{"compound": "WMoSi4", "space_group": "I41/amd", "method": "DFT-PBEsol", "volume of the conventional unit cell [Å³]": 320.8, "number of formula units Z": 4}
{"compound": "Mg2SeTe", "space_group": "P4/mmm", "method": "PET-OMat-S (machine-learned potential)", "volume of the conventional unit cell [Å³]": 95.70, "number of formula units Z": 1}
{"compound": "Li4Si3O8", "space_group": "P-4", "method": "DFT-r2SCAN", "volume of the conventional unit cell (15 atoms) [Å³]": 152.4, "volume per atom [Å³]": 10.16}
{"compound": "Rh5GeSi2", "space_group": "Pbam", "method": "DFT-r2SCAN", "volume of the conventional unit cell [Å³]": 218.1, "number of atoms in the cell": 16}
{"compound": "TaBe12", "space_group": "I4/mmm", "method": "DFT-r2SCAN", "volume of the conventional unit cell (26 atoms) [Å³]": 223.9, "volume per atom [Å³]": 8.610}
{"compound": "Li4NbO4", "space_group": "I4/m", "method": "DFT-PBE", "volume of the conventional unit cell [Å³]": 199.4, "number of atoms in the cell": 18}
{"compound": "CoPt2Cu", "space_group": "P4/mmm", "method": "DFT-r2SCAN", "volume of the conventional unit cell (4 atoms) [Å³]": 53.68, "volume per atom [Å³]": 13.42}
{"compound": "MoW3S7Se", "space_group": "P3m1", "method": "rev-vdW-DF2", "volume of the conventional unit cell [Å³]": 219.0, "number of atoms in the cell": 12}
{"compound": "KGeI3", "space_group": "R3m", "method": "PET-OMat-S (machine-learned potential)", "volume of the conventional unit cell (hexagonal axes, 15 atoms) [Å³]": 693.3}
{"compound": "MnFeRuSi", "space_group": "F-43m", "method": "r2SCAN+rVV10", "volume of the conventional unit cell (Z = 4) [Å³]": 189.8}
{"compound": "Zr3Ir6Fe2Co", "space_group": "C2/m", "method": "DFT-PBEsol", "volume of the conventional unit cell (Z = 2) [Å³]": 349.6}
{"compound": "spinel CdAl2S4", "method": "DFT-r2SCAN", "volume of the conventional unit cell (Z = 8) [Å³]": 1093}
{"compound": "Ti4SiCN", "space_group": "Cmc21", "method": "DFT-HSE06", "volume of the conventional unit cell (Z = 4) [Å³]": 341.2}
{"compound": "YIr3Al2", "space_group": "P6/mmm", "method": "DFT-PBEsol", "volume of the conventional unit cell [Å³]": 100.0, "number of formula units Z": 1}
{"compound": "Sr2AuZn", "space_group": "R3m", "method": "OFR2", "volume of the conventional unit cell (hexagonal axes) [Å³]": 404.7, "number of formula units Z": 3}
{"compound": "NbTiN2", "space_group": "P3m1", "method": "DFT-PBE", "volume of the conventional unit cell [Å³]": 50.79, "number of formula units Z": 1, "volume per atom [Å³]": 12.70}
{"compound": "Cu4Cd2SnSiS2Se6", "space_group": "Cm", "method": "DFT-PBEsol", "volume of the conventional unit cell [Å³]": 709.1, "number of atoms in the cell": 32}
{"compound": "Mg3HgS4", "space_group": "P-4m2", "method": "DFT-r2SCAN", "volume of the conventional unit cell [Å³]": 187.8, "number of formula units Z": 1}
{"compound": "Sn2SiN4", "space_group": "Imma", "method": "DFT-HSE06", "volume of the conventional unit cell [Å³]": 317.5, "number of formula units Z": 4, "volume per atom [Å³]": 11.34}
{"compound": "ScInN2", "space_group": "R-3m", "method": "TPSS", "volume of the conventional unit cell (hexagonal axes) [Å³]": 146.2, "number of formula units Z": 3, "volume per atom [Å³]": 12.18}
{"compound": "Cs3GaSe3", "space_group": "C2/m", "method": "r2SCAN+rVV10", "volume of the conventional unit cell (28 atoms) [Å³]": 1064}
{"compound": "hercynite (FeAl2O4)", "method": "DFT-PBE", "volume of the conventional unit cell [Å³]": 553.3, "number of formula units Z": 8, "volume per atom [Å³]": 9.880}
{"compound": "AgCdVF6", "space_group": "P-31c", "method": "PBE+U", "volume of the conventional unit cell [Å³]": 265.7, "number of formula units Z": 2}
{"compound": "AsTeIO7", "space_group": "Pc", "method": "r2SCAN+D4", "volume of the conventional unit cell [Å³]": 287.2, "number of atoms in the cell": 20}